formula; symmetry; case; functional; remark; result
(010) Ga2Ti2O7 surface; P21/c; 9.8 Å thick layer; r2SCAN+D3(BJ)-ATM; -; E_vac − E_CBM 4.45 eV
amorphous Ga53Zn33W14 oxide; -; -; r2SCAN+rVV10; "a learned potential made the glass; this method failed its lab check; its conductivities tend to be low"; "Allen–Feldman thermal conductivity κ_AF at 300 K 0.715 W/m-K; thermal diffusivity at 300 K 0.290 mm²/s"